Within r2SCAN+rVV10, Bi₂CaMg₂ (space group #164) is found to have a cell volume V (5 atoms) of 148.6 Å³ and a volume per atom of 29.72 Å³.